Computed values

crystal  space group  theory  CIELAB lightness  CIELAB a*  b* (CIELAB color)  chroma C*
TaRuS4  Amm2  r²SCAN+rVV10  70  -5  7  9